glassy Si$_{0.75}$Zr$_{0.25}$O$_{0.69}$N$_{0.88}$; r2SCAN+rVV10 (remark: a learned potential made the glass); high-frequency dielectric constant ε$_{∞}$: 4.03; static dielectric constant κ: 10.5
glassy TiO$_{2}$-TeO$_{2}$ (molar ratio 22:78); r2SCAN+rVV10 (remark: a learned potential made the glass); high-frequency dielectric constant ε$_{∞}$: 4.86; static dielectric constant κ: 27.8